First-principles data

compound & space group & case & theory & remark & result \\
\hline
LiCmW$_{2}$O$_{8}$ & P$\bar{1}$ & - & r²SCAN shifted to the HSE06 gap & - & energy at which direct absorption first reaches 1 per micrometre 4.75 eV; computed absorption onset relative to the band gap 0.11 eV; energy at which direct absorption first reaches 10 per micrometre 5.17 eV; linear absorption coefficient (direct transitions, 589 nm) 0.00 per μm; ideal PCE at 0.5 μm absorber thickness (direct transitions only) 0.0 % \\
CaYB2S6 & R-3 & - & r²SCAN+rVV10 & - & density of states N(E) averaged over approximately E$_{F}$ ± 0.2 eV 0.701 states/eV per atom \\
GaO & P41212 & at 600 K & r2SCAN & - & a-axis lattice thermal conductivity 3.7 W/m-K; lattice thermal conductivity along [010] 3.7 W/m-K; κ$_{lat}$ (c axis) 5.1 W/m-K \\
RaV$_{2}$(P$_{2}$O$_{7}$)$_{2}$ & P$\bar{1}$ & - & r²SCAN+U & - & valence-band effective DOS at 300 K 2.4e+20 per cm³; VB1–VB2 splitting in the spin channel of the VBM 0.12 eV; energy offset to the valence-band maximum of the other spin channel 1.85 eV \\
Mg$_{5}$Rh$_{6}$Sb & Immm & - & r2SCAN & - & DOS at E$_{F}$ with SOC 0.31 per eV per atom \\
GeSn4S7Se3 & P3m1 & - & rev-vdW-DF2 & - & atomic volume 23 Å³ per atom \\
AsSe$_{2}$ & C2/m & - & HSE06+SOC & - & relaxation-time-normalized electrical conductivity of the undoped crystal along its most conductive axis at 600 K 0.00087 ×10¹⁸ per Ω m s; relaxation-time-normalized electrical conductivity of the undoped crystal along its most conductive axis at 900 K 0.046 ×10¹⁸ per Ω m s; σ$_{2}$/τ (undoped, 600 K) 0.00053 ×10¹⁸ per Ω m s; σ$_{2}$/τ (undoped, 900 K) 0.029 ×10¹⁸ per Ω m s; relaxation-time-normalized conductivity at 600 K (undoped, third-highest principal value) 8.6e-05 ×10¹⁸ per Ω m s; relaxation-time-normalized conductivity at 900 K (undoped, third-highest principal value) 0.0049 ×10¹⁸ per Ω m s \\
Mg$_{2}$Ir$_{5}$SnSi$_{2}$ & P4/mbm & - & r2SCAN & - & reflectivity for light of wavelength 450 nm 48 %; reflectivity for light of wavelength 550 nm 57 %; reflectivity for light of wavelength 633 nm 58 %; reflectivity for light of wavelength 650 nm 59 % \\
NaCdVO$_{4}$ & Cmcm & hole transport & r²SCAN+SOC & - & Seebeck coefficient at 300 K and a carrier concentration of 1e+18 cm⁻³ 569 uV/K; Seebeck coefficient at 300 K and a carrier concentration of 1e+19 cm⁻³ 373 uV/K; Seebeck coefficient at 300 K and a carrier concentration of 1e+20 cm⁻³ 194 uV/K; Seebeck coefficient at 300 K and a carrier concentration of 1e+21 cm⁻³ 113 uV/K \\
Ag$_{2}$HfF$_{6}$ & P$\bar{6}$2m & - & r2SCAN & signs depend on the cell's orientation & d$_{11}$ 9.6 pC/N \\
PrCuGa$_{3}$ & I4mm & - & r2SCAN & - & plasma frequency 4.95 eV; root-mean-square Fermi velocity 7.91 ×10⁵ m/s; figure of merit ρ$_{0λ}$ 17.7 ×10⁻¹⁶ Ω m²; minimum plasma energy ħω_p 4.22 eV; maximum plasma energy ħω_p 5.27 eV; ρ$_{0λ}$ along the best axis 16.2 ×10⁻¹⁶ Ω m² \\
SrTi(AsO$_{4}$)$_{2}$ & C2/m & - & HSE06 & - & optical dielectric constant 3.33; real part of the refractive index 1.82; optical birefringence 0.068; optical reflectivity at photon energies below E$_{g}$ 0.085; clamped-ion polarisability 17.3 Å³ per formula unit \\